{"formula": "monoclinic Cu1 Nb1 Te2", "sg": "P2_1/m, #11", "xc": "r2SCAN, for the best-conducting or the mean polarisation", "remark": "above a zero of ε1 at 0.63 eV that is too damped to count", "lowest plasmon energy ħω_p (highest-conductivity or averaged polarization) [eV]": 18.36}
{"formula": "trigonal C1 N2 Nd2 O2", "sg": "P-3m1, #164", "case": "holes", "xc": "HSE06 hybrid DFT", "thermoelectric power (TEP) at 300 K with doping of 1e+18 per cubic centimetre [μV/K]": 726, "thermoelectric power (TEP) at 300 K with doping of 1e+19 per cubic centimetre [μV/K]": 528, "thermoelectric power (TEP) at 300 K with doping of 1e+20 per cubic centimetre [μV/K]": 330, "thermoelectric power (TEP) at 300 K with doping of 1e+21 per cubic centimetre [μV/K]": 142}
{"formula": "monoclinic Cl1 H2 Ho1 O2", "sg": "P2_1/m, #11", "xc": "r2SCAN+rVV10", "elastic constant C46 [GPa]": 5.7}
{"formula": "monoclinic C14H6Cl2F4N6", "sg": "P2_1/c, #14", "xc": "r2SCAN+rVV10", "⟨q_Bader⟩(C) [e]": 0.52, "⟨q_Bader⟩(H) [e]": 0.27, "⟨q_Bader⟩(N) [e]": -0.97, "⟨q_Bader⟩(Cl) [e]": -0.20, "⟨q_Bader⟩(F) [e]": -0.67}
{"formula": "tetragonal Mg12 Nb1 Te16 Zn3", "sg": "I-42m, #121", "xc": "r2SCAN+rVV10", "volumetric mass density [g cm⁻³]": 4.20, "energy relative to competing phases [meV per atom]": 93, "cohesive energy [eV/atom]": 3.11}
{"formula": "tetragonal Pd1 Pt2 Sn1", "sg": "P4/mmm, #123", "xc": "r2SCAN meta-GGA", "formation enthalpy [eV/atom]": -0.45}
{"formula": "tetragonal Bi1 F1 O1", "sg": "P4_122, #91", "measured": "Bi1 F1 O1 (P4/nmm): band gap 3.4 eV", "xc": "r2SCAN meta-GGA", "calculated minimum direct band gap [eV]": 3.44}
{"formula": "La8AgCu2", "sg": "C2/m", "case": "(010) surface, 7.7 Å film", "xc": "HISS", "calculated band gap [eV]": 0.00}